When ScIrSn (F-43m) is calculated with HSE06, the unit cell volume (12 atoms) is 253.7 Å³.
When Co9Se8 (Fm-3m) is calculated with r²SCAN, the cell volume (68 atoms) is 1132 Å³ and the volume per atom is 16.64 Å³.
We ran rVV10 on KTaO3 (Pm-3m) and found that its volume of the conventional unit cell (Z = 1) is 65.16 Å³.
We ran r²SCAN on intermetallic TaRuFe₄ (F4̄3m, No. 216) (remark: doubtful) and found that its volume of the unit cell is 313.0 Å³ and its number of formula units Z is 4.